Task: estimate the r2SCAN+rVV10 result for amorphous SnAsSbTe (atomic ratio Sn:As:Sb:Te = 10:50:7:33) (remark: a learned potential made the glass).
Answer: c_v (harmonic, 100 K) 0.191 kJ/(kg K), c_v (harmonic, 150 K) 0.219 kJ/(kg K), c_v (harmonic, 200 K) 0.231 kJ/(kg K), c_v (harmonic, 250 K) 0.237 kJ/(kg K), c_v (harmonic, 300 K) 0.241 kJ/(kg K) and c_v (harmonic, 400 K) 0.245 kJ/(kg K)

Q: What does r2SCAN+rVV10 give for amorphous GeSbSeS (atomic ratio Ge:Sb:Se:S = 16:21:40:23) (remark: a learned potential made the glass)?
A: The c_v (harmonic, 500 K) is 0.320 kJ/(kg K) and the c_v (harmonic, 600 K) is 0.322 kJ/(kg K).

Task: estimate the DFT-r2SCAN result for amorphous CoTaSi (atomic ratio Co:Ta:Si = 74:10:16) (remark: a learned potential made the glass; some cells are partly ordered).
Answer: c_v (harmonic, 500 K) 0.363 kJ/(kg K) and c_v (harmonic, 600 K) 0.367 kJ/(kg K)

Task: estimate the r2SCAN+rVV10 result for amorphous As24Sb7Se69 (remark: a learned potential made the glass).
Answer: c_v (harmonic, 100 K) 0.222 kJ/(kg K), c_v (harmonic, 150 K) 0.261 kJ/(kg K), c_v (harmonic, 200 K) 0.279 kJ/(kg K), c_v (harmonic, 250 K) 0.289 kJ/(kg K), c_v (harmonic, 300 K) 0.294 kJ/(kg K) and c_v (harmonic, 400 K) 0.300 kJ/(kg K)

Q: What does r2SCAN+rVV10 give for amorphous In–Zn–O (22.6 at.% In, 21.7 at.% Zn and 55.7 at.% O) (remark: a learned potential made the glass)?
A: The c_v (harmonic, 500 K) is 0.466 kJ/(kg K) and the c_v (harmonic, 600 K) is 0.478 kJ/(kg K).

Task: estimate the r2SCAN+rVV10 result for amorphous Zr–Si–O (24 at.% Zr, 9.3 at.% Si and 66.7 at.% O) (remark: a learned potential made the glass).
Answer: c_v (harmonic, 500 K) 0.612 kJ/(kg K) and c_v (harmonic, 600 K) 0.637 kJ/(kg K)

Q: What does r2SCAN+rVV10 give for amorphous Hf–Ba–Ti–O (24.8 at.% Hf, 6.4 at.% Ba, 4.3 at.% Ti and 64.5 at.% O) (remark: a learned potential made the glass)?
A: The c_v (harmonic, 500 K) is 0.342 kJ/(kg K) and the c_v (harmonic, 600 K) is 0.353 kJ/(kg K).

Q: What does r2SCAN+rVV10 give for amorphous Sn–Zn–Ga–O (15.1 at.% Sn, 13.5 at.% Zn, 11.1 at.% Ga and 60.3 at.% O) (remark: a learned potential made the glass)?
A: The c_v (harmonic, 100 K) is 0.187 kJ/(kg K), the c_v (harmonic, 150 K) is 0.276 kJ/(kg K), the c_v (harmonic, 200 K) is 0.344 kJ/(kg K), the c_v (harmonic, 250 K) is 0.395 kJ/(kg K), the c_v (harmonic, 300 K) is 0.432 kJ/(kg K) and the c_v (harmonic, 400 K) is 0.480 kJ/(kg K).

Task: estimate the DFT-r2SCAN result for amorphous CoGaB (atomic ratio Co:Ga:B = 85:5:10) (remark: a learned potential made the glass; some cells are partly ordered).
Answer: c_v (harmonic, 100 K) 0.231 kJ/(kg K), c_v (harmonic, 150 K) 0.317 kJ/(kg K), c_v (harmonic, 200 K) 0.363 kJ/(kg K), c_v (harmonic, 250 K) 0.391 kJ/(kg K), c_v (harmonic, 300 K) 0.408 kJ/(kg K) and c_v (harmonic, 400 K) 0.427 kJ/(kg K)

Task: estimate the r2SCAN+rVV10 result for amorphous Hf62Si38 oxide (remark: a learned potential made the glass).
Answer: c_v (harmonic, 100 K) 0.136 kJ/(kg K), c_v (harmonic, 150 K) 0.204 kJ/(kg K), c_v (harmonic, 200 K) 0.260 kJ/(kg K), c_v (harmonic, 250 K) 0.303 kJ/(kg K), c_v (harmonic, 300 K) 0.337 kJ/(kg K) and c_v (harmonic, 400 K) 0.385 kJ/(kg K)

Q: What does r2SCAN+rVV10 give for amorphous SiN₀.₅₁₅ (3.3 g/cm3) (remark: a learned potential made the glass; the glass is under strong stress)?
A: The c_v (harmonic, 500 K) is 0.888 kJ/(kg K) and the c_v (harmonic, 600 K) is 0.935 kJ/(kg K).

Task: estimate the r2SCAN+rVV10 result for amorphous Ti–La–Al–Nb–O (16.3 at.% Ti, 6.9 at.% La, 6.2 at.% Al, 5.2 at.% Nb and 65.3 at.% O) (remark: a learned potential made the glass).
Answer: c_v (harmonic, 100 K) 0.206 kJ/(kg K), c_v (harmonic, 150 K) 0.320 kJ/(kg K), c_v (harmonic, 200 K) 0.411 kJ/(kg K), c_v (harmonic, 250 K) 0.480 kJ/(kg K), c_v (harmonic, 300 K) 0.531 kJ/(kg K) and c_v (harmonic, 400 K) 0.598 kJ/(kg K)

Task: estimate the r2SCAN+rVV10 result for amorphous SiAsSe (atomic ratio Si:As:Se = 45:6:49) (remark: a learned potential made the glass).
Answer: c_v (harmonic, 100 K) 0.230 kJ/(kg K), c_v (harmonic, 150 K) 0.298 kJ/(kg K), c_v (harmonic, 200 K) 0.343 kJ/(kg K), c_v (harmonic, 250 K) 0.372 kJ/(kg K), c_v (harmonic, 300 K) 0.391 kJ/(kg K) and c_v (harmonic, 400 K) 0.413 kJ/(kg K)

Task: estimate the r2SCAN+rVV10 result for amorphous Sn–Mg–Zr–Zn–O (16 at.% Sn, 11.5 at.% Mg, 7.6 at.% Zr, 3.1 at.% Zn and 61.8 at.% O) (remark: a learned potential made the glass).
Answer: c_v (harmonic, 500 K) 0.549 kJ/(kg K) and c_v (harmonic, 600 K) 0.567 kJ/(kg K)

Q: What does DFT-r2SCAN give for amorphous Fe60Ti19B14Si7 (remark: a learned potential made the glass)?
A: The c_v (harmonic, 500 K) is 0.513 kJ/(kg K) and the c_v (harmonic, 600 K) is 0.521 kJ/(kg K).

Q: What does r2SCAN+rVV10 give for amorphous GaGeTe (atomic ratio Ga:Ge:Te = 30:38:32) (remark: a learned potential made the glass)?
A: The c_v (harmonic, 100 K) is 0.197 kJ/(kg K), the c_v (harmonic, 150 K) is 0.234 kJ/(kg K), the c_v (harmonic, 200 K) is 0.252 kJ/(kg K), the c_v (harmonic, 250 K) is 0.261 kJ/(kg K), the c_v (harmonic, 300 K) is 0.266 kJ/(kg K) and the c_v (harmonic, 400 K) is 0.272 kJ/(kg K).

Task: estimate the r2SCAN+rVV10 result for amorphous Zr–Hf–Al–O (20.5 at.% Zr, 8.5 at.% Hf, 5.1 at.% Al and 65.8 at.% O) (remark: a learned potential made the glass).
Answer: c_v (harmonic, 100 K) 0.153 kJ/(kg K), c_v (harmonic, 150 K) 0.241 kJ/(kg K), c_v (harmonic, 200 K) 0.312 kJ/(kg K), c_v (harmonic, 250 K) 0.365 kJ/(kg K), c_v (harmonic, 300 K) 0.404 kJ/(kg K) and c_v (harmonic, 400 K) 0.453 kJ/(kg K)

Q: What does r2SCAN+rVV10 give for amorphous GeAsSe (atomic ratio Ge:As:Se = 40:17:43) (remark: a learned potential made the glass)?
A: The c_v (harmonic, 100 K) is 0.224 kJ/(kg K), the c_v (harmonic, 150 K) is 0.271 kJ/(kg K), the c_v (harmonic, 200 K) is 0.293 kJ/(kg K), the c_v (harmonic, 250 K) is 0.305 kJ/(kg K), the c_v (harmonic, 300 K) is 0.312 kJ/(kg K) and the c_v (harmonic, 400 K) is 0.319 kJ/(kg K).

Task: estimate the r2SCAN+rVV10 result for amorphous B–Si–Al–O (13.8 at.% B, 13.8 at.% Si, 9.7 at.% Al and 62.8 at.% O) (remark: a learned potential made the glass).
Answer: c_v (harmonic, 500 K) 1.06 kJ/(kg K) and c_v (harmonic, 600 K) 1.13 kJ/(kg K)

Task: estimate the r2SCAN+rVV10 result for amorphous In–Si–Zn–O (25.4 at.% In, 7.9 at.% Si, 6.3 at.% Zn and 60.3 at.% O) (remark: a learned potential made the glass).
Answer: c_v (harmonic, 100 K) 0.185 kJ/(kg K), c_v (harmonic, 150 K) 0.267 kJ/(kg K), c_v (harmonic, 200 K) 0.330 kJ/(kg K), c_v (harmonic, 250 K) 0.377 kJ/(kg K), c_v (harmonic, 300 K) 0.412 kJ/(kg K) and c_v (harmonic, 400 K) 0.459 kJ/(kg K)

Task: estimate the r2SCAN+rVV10 result for amorphous GeAsTeS (atomic ratio Ge:As:Te:S = 24:15:29:32) (remark: a learned potential made the glass).
Answer: c_v (harmonic, 500 K) 0.319 kJ/(kg K) and c_v (harmonic, 600 K) 0.322 kJ/(kg K)

Q: What does DFT-r2SCAN give for amorphous Fe85B15 (remark: a learned potential made the glass)?
A: The c_v (harmonic, 100 K) is 0.236 kJ/(kg K), the c_v (harmonic, 150 K) is 0.333 kJ/(kg K), the c_v (harmonic, 200 K) is 0.390 kJ/(kg K), the c_v (harmonic, 250 K) is 0.424 kJ/(kg K), the c_v (harmonic, 300 K) is 0.446 kJ/(kg K) and the c_v (harmonic, 400 K) is 0.471 kJ/(kg K).

Q: What does r2SCAN+rVV10 give for amorphous Ga7Se93 (remark: a learned potential made the glass)?
A: The c_v (harmonic, 100 K) is 0.230 kJ/(kg K), the c_v (harmonic, 150 K) is 0.269 kJ/(kg K), the c_v (harmonic, 200 K) is 0.288 kJ/(kg K), the c_v (harmonic, 250 K) is 0.298 kJ/(kg K), the c_v (harmonic, 300 K) is 0.304 kJ/(kg K) and the c_v (harmonic, 400 K) is 0.310 kJ/(kg K).

Task: estimate the DFT-r2SCAN result for amorphous TaTiSi (atomic ratio Ta:Ti:Si = 40:36:24) (remark: a learned potential made the glass).
Answer: c_v (harmonic, 500 K) 0.250 kJ/(kg K) and c_v (harmonic, 600 K) 0.253 kJ/(kg K)

Task: estimate the r2SCAN+rVV10 result for amorphous Y–Zr–Si–O (29 at.% Y, 6.5 at.% Zr, 2.7 at.% Si and 61.8 at.% O) (remark: a learned potential made the glass).
Answer: c_v (harmonic, 100 K) 0.191 kJ/(kg K), c_v (harmonic, 150 K) 0.294 kJ/(kg K), c_v (harmonic, 200 K) 0.370 kJ/(kg K), c_v (harmonic, 250 K) 0.423 kJ/(kg K), c_v (harmonic, 300 K) 0.461 kJ/(kg K) and c_v (harmonic, 400 K) 0.507 kJ/(kg K)

Task: estimate the r2SCAN+rVV10 result for amorphous SiC₅.₆₆₇ (2.106 g/cm3) (remark: a learned potential made the glass).
Answer: c_v (harmonic, 500 K) 1.17 kJ/(kg K) and c_v (harmonic, 600 K) 1.29 kJ/(kg K)

Task: estimate the r2SCAN+rVV10 result for amorphous Si–Al–O–N (30.2 at.% Si, 6.6 at.% Al, 48.6 at.% O and 14.5 at.% N) (remark: a learned potential made the glass).
Answer: c_v (harmonic, 500 K) 0.974 kJ/(kg K) and c_v (harmonic, 600 K) 1.04 kJ/(kg K)

Task: estimate the r2SCAN+rVV10 result for amorphous C:H (81 at.% C and 19 at.% H, 2.298 g/cm3) (remark: a learned potential made the glass).
Answer: c_v (harmonic, 500 K) 1.40 kJ/(kg K) and c_v (harmonic, 600 K) 1.60 kJ/(kg K)

Q: What does r2SCAN+rVV10 give for amorphous BCN:H (20 at.% B, 27 at.% C, 18 at.% N and 35 at.% H, 2.820 g/cm3) (remark: a learned potential made the glass; the glass is under strong stress)?
A: The c_v (harmonic, 100 K) is 0.0985 kJ/(kg K), the c_v (harmonic, 150 K) is 0.244 kJ/(kg K), the c_v (harmonic, 200 K) is 0.422 kJ/(kg K), the c_v (harmonic, 250 K) is 0.617 kJ/(kg K), the c_v (harmonic, 300 K) is 0.816 kJ/(kg K) and the c_v (harmonic, 400 K) is 1.19 kJ/(kg K).

Task: estimate the r2SCAN+rVV10 result for amorphous In45Ga28Ge27 oxide (remark: a learned potential made the glass).
Answer: c_v (harmonic, 100 K) 0.183 kJ/(kg K), c_v (harmonic, 150 K) 0.268 kJ/(kg K), c_v (harmonic, 200 K) 0.334 kJ/(kg K), c_v (harmonic, 250 K) 0.384 kJ/(kg K), c_v (harmonic, 300 K) 0.422 kJ/(kg K) and c_v (harmonic, 400 K) 0.471 kJ/(kg K)

Q: What does r2SCAN+rVV10 give for amorphous Sb37Ge31Te27Se5 (remark: a learned potential made the glass)?
A: The c_v (harmonic, 500 K) is 0.233 kJ/(kg K) and the c_v (harmonic, 600 K) is 0.233 kJ/(kg K).

Task: estimate the DFT-r2SCAN result for amorphous Co74Zr14Fe12 (remark: a learned potential made the glass; some cells are partly ordered).
Answer: c_v (harmonic, 100 K) 0.228 kJ/(kg K), c_v (harmonic, 150 K) 0.301 kJ/(kg K), c_v (harmonic, 200 K) 0.337 kJ/(kg K), c_v (harmonic, 250 K) 0.356 kJ/(kg K), c_v (harmonic, 300 K) 0.367 kJ/(kg K) and c_v (harmonic, 400 K) 0.379 kJ/(kg K)